Calculated properties

## MgMnP<sub>2</sub>O<sub>7</sub> [C2]
r2SCAN+U results
principal EFG component V<sub>zz</sub> at the Mg site: 0.89 ×10²¹ V/m²
electric field gradient asymmetry η at the magnesium nucleus: 0.00
magnitude of the Mg quadrupole coupling constant: 4.28 MHz
position of the highest-frequency peak in the magnesium NQR spectrum: 1.28 MHz
principal EFG component V<sub>zz</sub> at the Mn site: 7.17 ×10²¹ V/m²
electric field gradient asymmetry η at the manganese nucleus: 0.19

## C<sub>19</sub>H<sub>14</sub>Cl<sub>2</sub>N<sub>2</sub>O [P-1]
r2SCAN+rVV10 results
principal EFG component V<sub>zz</sub> at the O site: 13.1 ×10²¹ V/m²
electric field gradient asymmetry η at the oxygen nucleus: 0.32
magnitude of the O quadrupole coupling constant: 8.12 MHz
position of the highest-frequency peak in the oxygen NQR spectrum: 2.39 MHz